Sc4ZrCo5 intermetallic (space group P4/mmm) by DFT (r2SCAN) → energy above the ground-state hull 9 meV per atom, crystal binding energy relative to isolated atoms 4.85 eV atom⁻¹, density of states at the Fermi energy 0.36 per eV per atom, bare Sommerfeld coefficient 8.5 mJ/(mol K²), density ρ 5.98 g/cc
vanadium platinum oxide VPtO4 (space group I41md) by PBEsol+DMFT (remark: not the ground state) → electronic specific heat coefficient 50.034 mJ/(mol K²)
a-Ge13Sb57Se30 (at.%) by r2SCAN+rVV10 (remark: a learned potential made the glass) → vibrational entropy at 300 K 5.40 k_B per atom, ZPVE 21.6 meV per atom
magnesium chromium hydride Mg3CrH7 (space group Cmcm) by DFT (r2SCAN) → energy above the ground-state hull 44 meV per atom, crystal binding energy relative to isolated atoms 2.45 eV atom⁻¹, density of states at the Fermi energy 0.05 per eV per atom, bare Sommerfeld coefficient 1.3 mJ/(mol K²), density ρ 2.17 g/cc
NbIr (space group P4/mmm), -0.8% biaxial strain in the (100) plane by PBEsol+DMFT → electronic specific heat coefficient 4.068 mJ/(mol K²)
PdGeIrO6 (space group P-31c) by DFT (r2SCAN) → energy above the ground-state hull 114 meV per atom, crystal binding energy relative to isolated atoms 4.54 eV atom⁻¹, density of states at the Fermi energy 0.29 per eV per atom, bare Sommerfeld coefficient 6.12 mJ/(mol K²), density ρ 8.33 g/cc, spin-orbit-corrected formation energy per atom -0.984 eV atom⁻¹
strontium tin silicide Sr4Sn5Si2 (space group P2/m) by DFT (r2SCAN) → energy above the ground-state hull 70 meV per atom, crystal binding energy relative to isolated atoms 3.51 eV atom⁻¹, density of states at the Fermi energy 0.43 per eV per atom, bare Sommerfeld coefficient 11.2 mJ/(mol K²), density ρ 5.03 g/cc, spin-orbit-corrected formation energy per atom -0.530 eV atom⁻¹
TaV2Al4 intermetallic (space group I4/mmm) by DFT (r2SCAN) → crystal binding energy relative to isolated atoms 4.84 eV atom⁻¹, density of states at the Fermi energy 0.56 per eV per atom, bare Sommerfeld coefficient 9.24 mJ/(mol K²), density ρ 6.10 g/cc, spin-orbit-corrected formation energy per atom -0.311 eV atom⁻¹